r2SCAN meta-GGA predicts that hexagonal Sc₂HfZn₆ [P6/mmm, no. 191] has a maximum ρλ over the transport axes of 17.1 ×10⁻¹⁶ Ω m² and a spin polarization of the current of -12 %. r2SCAN meta-GGA gives triclinic PbBiO(PO₄) [P1̄, no. 2] a Vzz at the Pb nucleus of -12.2 ×10²¹ V/m², a quadrupole asymmetry parameter for lead of 0.77, a Vzz at the Bi nucleus of -76.6 ×10²¹ V/m², a quadrupole asymmetry parameter for bismuth of 0.37, a magnitude of the Bi quadrupole coupling constant of 782 MHz and a frequency of the uppermost Bi NQR line of 129 MHz. r²SCAN+rVV10 gives Sc3SbTe2 [C2/c] a mean imaginary dielectric constant ε₂ due to interband transitions at wavelengths of 800 to 2500 nm of 5.3. r2SCAN meta-GGA gives orthorhombic La₂Zn₅Ge [Cmcm, no. 63] a Fermi-level density of states of 0.47 per eV per atom. r²SCAN+U gives monoclinic K₃Co₂F₇ [C2, no. 5] an E(VB) − E(VB−1) in the spin channel of the valence-band maximum of 0.00 eV. r²SCAN+rVV10 predicts that rhombohedral Hf₅Pt₂Cu₃In₃Sn₂ [R3m, no. 160] has a modulus of rigidity of 72 GPa and a Young's modulus (Y) of 183 GPa. r2SCAN meta-GGA gives trigonal Sc₃Pt₂(101̄0) [P3̄m1, no. 164] (15.7-Å-thick slab) a WF of 3.8 eV. DFT (PBEsol) predicts that cubic Co₃MoN₄ [P4̄3m, no. 215] has an E_form of -0.1 eV per atom.